Simulation summary

| formula | symmetry | system | theory | remark | mean distance between the dopant and its 9 nearest neighbours [Å] |
|---|---|---|---|---|---|
| Ba2LaRuO6 | R-3 | Ta substituting for Ba, 1 in 6 | r²SCAN | doubtful: a label or description may not fit the structure that was computed | 2.438 |